First-principles data

Crystal, Symmetry, System, Functional, Formation enthalpy [eV]
Mo2AsS2, P-1, "neutral V_{As}, 30 atoms per supercell, pure elements as reference", PET-OMAD-S (machine-learned potential), 2.3